First-principles data

| Crystal | Symmetry | Functional | Result |
|---|---|---|---|
| ZrIn2Al | I4/mmm | r²SCAN | cell volume V 165.1 Å³; number of atoms in the cell 8 |
| BrCl₂HLi₄ | #10 | r²SCAN | cell volume V 132.2 Å³; number of atoms in the cell 8 |
| BaNiP₂Rh | #119 | HSE | cell volume V 191.5 Å³; number of atoms in the cell 10; volume per atom 19.15 Å³ |
| BrCl₂K | #166 | HSE | cell volume V (hexagonal axes) 493.4 Å³; number of formula units Z 3 |
| BaLa2Mn3N6 | C2 | r²SCAN | cell volume V 368.4 Å³; number of formula units Z 2 |
| magnesium germanium nitride (MgGeN₂) | #156 | RPBE | cell volume V 50.72 Å³; number of atoms in the cell 4 |
| Cu₃Mo | #123 | GGA-PBEsol | cell volume V (Z = 1) 49.39 Å³ |
| Cu3Ti-type Cu₃Sn | - | GGA-PBEsol | cell volume V (Z = 2) 110.6 Å³; volume per atom 13.82 Å³ |
| PbS₄Sn₃ | #65 | WC | cell volume V (16 atoms) 393.4 Å³ |
| BaPt4Cd | F-43m | LDA | cell volume V 445.9 Å³; number of formula units Z 4 |
| In2Al5N4 | R3m | r²SCAN | cell volume V (hexagonal axes, Z = 3) 464.0 Å³ |
| ordered Hf₀.₂₅Ti₀.₇₅N | #65 | r2SCAN+rVV10 | cell volume V (16 atoms) 160.2 Å³ |
| GeMgPt | #216 | GGA-PBEsol | cell volume V 219.1 Å³; number of formula units Z 4; volume per atom 18.26 Å³ |
| InSeTi₆ | #200 | r²SCAN | cell volume V (8 atoms) 137.0 Å³ |
| BiSb₂ScTe₆ | #160 | LDA | cell volume V (hexagonal axes, 30 atoms) 931.1 Å³ |
| InGaNAs | R3m | GGA-PBEsol | cell volume V (hexagonal axes) 453.8 Å³; number of formula units Z 6 |
| MnP-type PdSi | Pnma | PET-OMAD-S (machine-learned potential) | cell volume V (8 atoms) 116.2 Å³ |
| O₆P₂Zr | #148 | r²SCAN | cell volume V (hexagonal axes, 27 atoms) 413.1 Å³; volume per atom 15.30 Å³ |
| sodium trititanate (Na₂Ti₃O₇) | #11 | r²SCAN | cell volume V 289.4 Å³; number of atoms in the cell 24; volume per atom 12.06 Å³ |
| rutile hafnium oxide | #136 | PBE0 | cell volume V 75.48 Å³; number of atoms in the cell 6; volume per atom 12.58 Å³ |
| CaPd | #63 | r²SCAN | cell volume V 185.5 Å³; number of atoms in the cell 8 |
| L12 YPt3 | Pm-3m | GGA-PBEsol | cell volume V (Z = 1) 67.07 Å³; volume per atom 16.77 Å³ |
| Ba3SrTa2O9 | P63/m | HSE | cell volume V (Z = 2) 496.9 Å³ |
| B₅InN₄P₂ | #38 | GFN1-xTB (tight binding) | cell volume V 325.5 Å³; number of formula units Z 2 |